Computed values

Q: What does DFT-r2SCAN give for substitutional hydrogen on the oxygen site (site 5 of 5) in BaTiO₃ (#20) (1/18 substitution)?
A: The total magnetization of the cell is 0.936 μ_B and the maximum local spin moment is 0.309 μ_B.

Task: estimate the r2SCAN+rVV10 result for substitutional zirconium on the calcium site in scheelite-type CaMoO₄ (1/4 substitution).
Answer: total magnetization of the cell 2 μ_B

Task: estimate the DFT (LDA) result for a neutral cobalt antisite on the magnesium site in MgCo₆GaC₂ (#225) (40-atom supercell) (remark: doubtful).
Answer: total magnetization of the cell 7.823 μ_B

Task: estimate the DFT-r2SCAN result for a neutral hydrogen interstitial defect in Ga₉NAs₈ (#157) (36-atom supercell) (remark: doubtful: the moment doesn't fit the electron count, so bands are partly filled on this k-mesh).
Answer: total magnetization of the cell 0.875 μ_B and maximum local spin moment 0.118 μ_B

Q: What does DFT-PBEsol give for substitutional aluminum on the tungsten site in NiWO₄ (#13) (12.5% Al doping) (remark: not the ground state)?
A: The total magnetization of the cell is 13 μ_B and the maximum local spin moment is 1.405 μ_B.

Task: estimate the r2SCAN+rVV10 result for a neutral manganese interstitial in FrMnO₆At (#149) (27-atom supercell) (remark: not the ground state).
Answer: total magnetization of the cell 12.07 μ_B and maximum local spin moment 4.772 μ_B

Task: estimate the DFT-r2SCAN result for the neutral chlorine vacancy (6-fold site) in CsCl₂ (#139) (30-atom supercell).
Answer: total magnetization of the cell 1 μ_B and maximum local spin moment 0.554 μ_B

Task: estimate the DFT-PBEsol result for the neutral oxygen vacancy (site 1 of 2) in CaHfV₂O₈ (#119) (36-atom supercell) (remark: doubtful: the cell isn't fully relaxed).
Answer: total magnetization of the cell 0.074 μ_B and maximum local spin moment 0.131 μ_B

Q: What does DFT-PBEsol give for substitutional phosphorus on the oxygen site in Ca₄IrO₆ (#167) (8.33% P doping) (remark: doubtful: the moment doesn't fit the electron count, so bands are partly filled on this k-mesh)?
A: The total magnetization of the cell is 0.595 μ_B and the maximum local spin moment is 0.118 μ_B.

Q: What does DFT-HSE06 give for Sr substituting for K in K3NaFeCl6 (R-3c) (1 in 12)?
A: The total magnetization of the cell is 15 μ_B and the maximum local spin moment is 3.686 μ_B.

Q: What does DFT-r2SCAN give for substitutional tin on the selenium site in rocksalt MgSe (1/27 substitution)?
A: The total magnetization of the cell is 2 μ_B and the maximum local spin moment is 0.631 μ_B.

Task: estimate the TM result for substitutional magnesium on the copper site in Cu₃NbS₃Se (#160) (1/12 substitution).
Answer: total magnetization of the cell 0.996 μ_B and maximum local spin moment 0.274 μ_B

Q: What does DFT-PBEsol give for the neutral barium vacancy (3-fold site) in Ba₄N₂HBr (#166) (32-atom supercell)?
A: The total magnetization of the cell is 2 μ_B and the maximum local spin moment is 0.475 μ_B.

Task: estimate the DD-RSH-CAM result for the neutral molybdenum vacancy (site 4 of 4) in Mo₂S₃Te (#25) (24-atom supercell) (remark: doubtful).
Answer: total magnetization of the cell 2 μ_B

Task: estimate the MS2 result for Se substituting for Cl (site 1 of 2) in Li6NCl3 (P-3m1) (1 in 12) (remark: doubtful: the moment doesn't fit the electron count, so bands are partly filled on this k-mesh).
Answer: total magnetization of the cell 0.778 μ_B and maximum local spin moment 0.074 μ_B

Task: estimate the DFT-PBEsol result for Zr substituting for V in NaCaVO4 (Cmcm) (1 in 4).
Answer: total magnetization of the cell 1 μ_B and maximum local spin moment 0.275 μ_B

Task: estimate the r2SCAN+rVV10 result for substitutional ruthenium on the vanadium site in NbVO₅ (#62) (1/4 substitution).
Answer: total magnetization of the cell 1 μ_B and maximum local spin moment 0.456 μ_B

Q: What does r2SCAN+rVV10 give for substitutional cobalt on the silver site (site 2 of 2) in Ag₃PS₄ (#31) (1/12 substitution)?
A: The total magnetization of the cell is 2 μ_B and the maximum local spin moment is 1.811 μ_B.